rhombohedral Tl$_{3}$SbS$_{3}$ in R3m; r2SCAN; D$_{calc}$ 6.79 g/cm³; signed distance to the hull of all other phases (positive above) -8 meV atom⁻¹; cohesive energy per atom 2.96 eV atom⁻¹
ZnK2Sb4 in No. 122; r2SCAN+rVV10; D$_{calc}$ 4.51 g/cm³; signed distance to the hull of all other phases (positive above) 42 meV atom⁻¹; cohesive energy per atom 2.44 eV atom⁻¹
cubic Ir$_{3}$Y$_{4}$ in I$\bar{4}$3d; PBE; D$_{calc}$ 9.74 g/cm³; signed distance to the hull of all other phases (positive above) 67 meV atom⁻¹; cohesive energy per atom 6.25 eV atom⁻¹; D(E$_{F}$) 0.48 per eV per atom
B33 NiHf; r2SCAN; D$_{calc}$ 12.32 g/cm³; cohesive energy per atom 6.01 eV atom⁻¹; D(E$_{F}$) 0.561 per eV per atom